DFT results

monoclinic S₅Sc₄Se (No. 12), scandium-site vacancy (V_Sc), lattice site 4i, frac. coords [0.49, 0, 0.73]
functional: r2SCAN with HSE06 band edges
remark: further charges may be stable
zero-phonon transition energy for hole capture by the q = -2 defect: 0.62 eV
classical barrier ΔEb for non-radiative hole capture in the -2 charge state: 0.00 eV

film of PtGe(101) on Bi₂Te₃(0001)
functional: r2SCAN+rVV10
remark: this method failed a lab check: work of separation
work per unit area to separate the interface into two free surfaces: 0.829 J/m²

amorphous N-Si (42.9 at.% Si, balance N), tantalum incorporated on the silicon site (Ta_Si), mean value for the sites sampled
functional: HSE06
remark: this method failed its lab check in oxides; a learned potential made the glass
(0/+1) CTL above the VBM: 2.50 eV
(0/+1) CTL below the CBM: 1.71 eV
(−1/0) CTL above the VBM: 2.35 eV
(−1/0) CTL below the CBM: 1.86 eV
(−1/+1) CTL above the VBM: 2.43 eV
(−1/+1) CTL below the CBM: 1.78 eV

trigonal NiNpO₆Pd (No. 163)
functional: r2SCAN+U
saturation magnetic polarisation Js: 0.34 T

LaYRhCu (Amm2)
functional: r2SCAN
ε2^inter(3 eV): 14
ε2^inter(5 eV): 6.5

orthorhombic La₂NiSi (No. 38)
functional: r2SCAN with the coupling to phonons
r2SCAN Sommerfeld coefficient: 23.38 mJ/(mol K²)

tetragonal As₂Be₁₁P₆Sr (No. 119)
functional: HSE06
calculated smallest valence-to-conduction band separation at the same k-point: 1.11 eV

tetragonal Ag₃GaSr₂Zn₄ (No. 115)
functional: r2SCAN
ε2^inter(3 eV): 4.5
ε2^inter(5 eV): 3.8

stannite CuInS₄Zn₂, holes in the valence band
functional: HSE06+SOC
thermopower at 600 K for a doping level of 1e+18 cm⁻³: 692 μV K⁻¹
thermopower at 600 K for a doping level of 1e+19 cm⁻³: 494 μV K⁻¹
thermopower at 600 K for a doping level of 1e+20 cm⁻³: 301 μV K⁻¹
thermopower at 600 K for a doping level of 1e+21 cm⁻³: 136 μV K⁻¹

rhombohedral HfI₆Na₂ (No. 148), nanosheet, thickness of 2 layers
functional: HSE06+D3
VBM depth below vacuum: 7.18 eV

tetragonal AlGe₂In (No. 123)
functional: r2SCAN
remark: without LO-TO splitting
highest-frequency Γ mode without LO–TO splitting: 200 cm⁻¹

triclinic Cr₇O₁₂Ti (No. 1)
functional: r2SCAN+U
C24: 9.8 GPa
C25: 1.4 GPa
C26: 7.3 GPa
C34: -8.1 GPa
C35: -8.2 GPa
C36: -5.2 GPa